Calculated properties

When tetragonal SnSb₂ (P4/mmm) is calculated with r2SCAN+rVV10, the modulus of rigidity (G) is 29 GPa and the Young's modulus is 76 GPa.

We ran r²SCAN on hexagonal Sc₆CoGa₂ (P6̄2m) and found that its modulus of rigidity (G) is 38.4 GPa, its Young's modulus is 98.8 GPa, its Poisson coefficient is 0.29, its density is 4.24 g/cc, its B is 76.5 GPa and its universal anisotropy is 0.46.

We ran r²SCAN on tetragonal Ti₂IrPt (P4/mmm) and found that its modulus of rigidity (G) is 91.2 GPa, its Young's modulus is 241 GPa, its Poisson coefficient is 0.32, its density is 13.2 g/cc, its B is 225 GPa and its universal anisotropy is 0.36.

We ran r2SCAN+rVV10 on triclinic SnP₁₅ (P1̄) and found that its modulus of rigidity (G) is 16.4 GPa, its Young's modulus is 41.0 GPa, its Poisson coefficient is 0.25, its density is 2.84 g/cc, its B is 21.6 GPa and its universal anisotropy is 5.3.

When orthorhombic ordered Sr₀.₅Ca₀.₅Ga₂ (Imm2) is calculated with r²SCAN, the modulus of rigidity (G) is 37.6 GPa, the Young's modulus is 90.7 GPa, the Poisson coefficient is 0.21, the density is 5.06 g/cc, the B is 51.3 GPa and the universal anisotropy is 0.20.

We ran r²SCAN on tetragonal YIr₂P (I4₁/amd) and found that its modulus of rigidity (G) is 78.6 GPa, its Young's modulus is 208 GPa, its Poisson coefficient is 0.33, its density is 12.1 g/cc, its B is 198 GPa and its universal anisotropy is 0.52.

When trigonal NbCr₂C₂ (P3̄m1) is calculated with r²SCAN, the modulus of rigidity (G) is 86 GPa and the Young's modulus is 221 GPa.

We ran r²SCAN on tetragonal LiTaPd₆ (P4/mmm) and found that its modulus of rigidity (G) is 66 GPa and its Young's modulus is 173 GPa.

We ran r²SCAN on orthorhombic RhIr₃Si₂ (Pmc2₁) and found that its modulus of rigidity (G) is 108 GPa, its Young's modulus is 288 GPa, its Poisson coefficient is 0.33, its density is 15.2 g/cc, its B is 284 GPa and its universal anisotropy is 0.58.

We ran r²SCAN on monoclinic ordered CaAuIn₁.₅Ga₀.₅ (Cm) and found that its modulus of rigidity (G) is 36.4 GPa, its Young's modulus is 92.1 GPa, its Poisson coefficient is 0.27, its density is 8.15 g/cc, its B is 65.1 GPa and its universal anisotropy is 0.43.

We ran r²SCAN on collinsite (Ca₂Mg(PO₄)₂·2H₂O) and found that its modulus of rigidity (G) is 52.2 GPa, its Young's modulus is 131 GPa, its Poisson coefficient is 0.25, its density is 2.97 g/cc, its B is 87.5 GPa and its universal anisotropy is 0.27. Experimentally, Ca2Mg(PO4)2·2H2O (P-1) has a density of 2.99 g/cm³ (collinsite, single crystal, measured specific gravity, may contain some Fe).

We ran r²SCAN on tetragonal CaPdPtGa₂ (I4̄m2) and found that its modulus of rigidity (G) is 26.8 GPa, its Young's modulus is 73.3 GPa, its Poisson coefficient is 0.37, its density is 8.59 g/cc, its B is 89.6 GPa and its universal anisotropy is 0.96.